Calculated properties

[DFT (r2SCAN)] orthorhombic Sr₃CaCu₄O₈ (Pmmm, No. 47), (111) surface, SrO termination above CuO, SrO, CuO and CaO, from the bulk band edges: surface EA = 3.89 eV
[hybrid DFT (HSE06)] orthorhombic ZnC₄N₆ (Pnma, No. 62), (001) surface, N (out of C₂N) termination above 2 C (out of C₂N) and N, from the bulk band edges: surface EA = 1.67 eV
[r2SCAN+D3(BJ)] hexagonal MgMoN₂ (P6₃/mmc, No. 194), (11-20) surface, 7.2 Å thin film: surface EA = 3.43 eV
[DFT (r2SCAN)] tetragonal ZnAl₂Se₄ (I-4, No. 82), (100) surface, a half-occupied layer of Se termination above ZnAl₂, from the bulk band edges: surface EA = 4.24 eV
[hybrid DFT (HSE06)] BaPdWO6 (P312), (0001) surface, ending in half a plane of Ba over 3 O, from the bulk band edges: surface EA = 1.60 eV
[r2SCAN+rVV10] orthorhombic CHKN₂ (P2₁2₁2₁, No. 19), (011) surface, H termination above NH, from the bulk band edges: surface EA = 0.64 eV
[HSEsol+SOC] tetragonal LaZnPO (P4/nmm, No. 129), (101) surface, 10.9 Å thin film: surface EA = 1.37 eV
[PBEsol+D3(BJ)] trigonal SrSbAsO₆ (P312, No. 149), (11-20) surface, 5.1 Å thin film: surface EA = 3.52 eV
[hybrid DFT (HSE06)] cubic Zn₂Ti₃O₈, (110) surface, a half-occupied layer of Ti₂O₄ termination above 2 O, from the bulk band edges: surface EA = 4.57 eV
[r2SCAN+rVV10] monoclinic ReOF₄ (C2/c, No. 15), (100) surface, a half-occupied layer of F termination above F, 2 F, Re, OF, Re and OF, from the bulk band edges: surface EA = 5.86 eV
[DFT (r2SCAN)] tetragonal BaZnPF (P4/nmm, No. 129), (101) surface, P termination above ZnF, from the bulk band edges: surface EA = 3.57 eV
[HISS+SOC] triclinic HgTl₄S₂ (P-1, No. 2), (100) surface, 7.8 Å thin film: surface EA = 3.46 eV